Computed values

compound & space group & method & result & lab value \\
\hline
Ni3Pt4Cu & Pmma & r²SCAN & energy above hull 33 meV/atom; cohesive energy 5.18 eV/atom; states at Fermi level 0.89 per eV per atom; unenhanced Sommerfeld coefficient 16.80 mJ/(mol K²); density 16.01 g/cm³; formation energy with spin-orbit coupling -0.102 eV/atom & - \\
Ca$_{2}$Pd$_{6}$P$_{3}$ & No. 189 & r²SCAN & energy above hull 14 meV/atom; cohesive energy 4.40 eV/atom; states at Fermi level 0.24 per eV per atom; unenhanced Sommerfeld coefficient 6.3 mJ/(mol K²); density 7.12 g/cm³ & - \\
Mn$_{2}$PdAl$_{3}$ & No. 123 & r²SCAN & energy above hull 26 meV/atom; cohesive energy 4.05 eV/atom; states at Fermi level 0.40 per eV per atom; unenhanced Sommerfeld coefficient 5.70 mJ/(mol K²); density 5.89 g/cm³ & - \\
BaAg$_{2}$Sn$_{2}$ & No. 139 & r²SCAN & energy above hull 0.0 meV/atom; cohesive energy 3.29 eV/atom; states at Fermi level 0.35 per eV per atom; unenhanced Sommerfeld coefficient 4.15 mJ/(mol K²); density 7.25 g/cm³; formation energy with spin-orbit coupling -0.432 eV/atom & density = 7.47 g/cm³ (ThCr2Si2 type, X-ray density, X-ray diffraction) \\
Li$_{3}$La$_{3}$PbSn$_{2}$ & No. 189 & r²SCAN & energy above hull 4 meV/atom; cohesive energy 3.64 eV/atom; states at Fermi level 0.05 per eV per atom; unenhanced Sommerfeld coefficient 1.08 mJ/(mol K²); density 5.85 g/cm³; formation energy with spin-orbit coupling -0.772 eV/atom & - \\
Cu$_{2}$MgO$_{4}$ & No. 74 & r²SCAN & energy above hull 129 meV/atom; cohesive energy 4.15 eV/atom; states at Fermi level 0.33 per eV per atom; unenhanced Sommerfeld coefficient 5.53 mJ/(mol K²); density 5.18 g/cm³ & - \\
Ba$_{12}$Zn$_{6}$Al & No. 204 & r²SCAN & energy above hull 57 meV/atom; cohesive energy 2.05 eV/atom; states at Fermi level 0.51 per eV per atom; unenhanced Sommerfeld coefficient 22.6 mJ/(mol K²); density 4.26 g/cm³ & - \\
Mg$_{2}$Ag$_{5}$In$_{3}$ & No. 12 & r²SCAN & energy above hull 70 meV/atom; cohesive energy 2.57 eV/atom; states at Fermi level 0.28 per eV per atom; unenhanced Sommerfeld coefficient 6.6 mJ/(mol K²); density 7.62 g/cm³ & - \\
Cu$_{2}$ZrTe$_{3}$ & No. 11 & r2SCAN+rVV10 & energy above hull 23 meV/atom; cohesive energy 4.20 eV/atom; states at Fermi level 0.05 per eV per atom; unenhanced Sommerfeld coefficient 0.66 mJ/(mol K²); density 6.42 g/cm³; formation energy with spin-orbit coupling -0.565 eV/atom & - \\
Hf$_{3}$ZrCo$_{2}$ & No. 42 & r²SCAN & energy above hull 84 meV/atom; cohesive energy 5.90 eV/atom; states at Fermi level 0.70 per eV per atom; unenhanced Sommerfeld coefficient 9.96 mJ/(mol K²); density 11.39 g/cm³; formation energy with spin-orbit coupling -0.206 eV/atom & - \\
YScCuAg & No. 99 & r²SCAN & energy above hull 36 meV/atom; cohesive energy 3.99 eV/atom; states at Fermi level 0.61 per eV per atom; unenhanced Sommerfeld coefficient 5.72 mJ/(mol K²); density 6.25 g/cm³ & - \\
LiGeSe & No. 166 & r²SCAN & energy above hull 68 meV/atom; cohesive energy 3.42 eV/atom; states at Fermi level 0.02 per eV per atom; unenhanced Sommerfeld coefficient 0.15 mJ/(mol K²); density 3.90 g/cm³ & - \\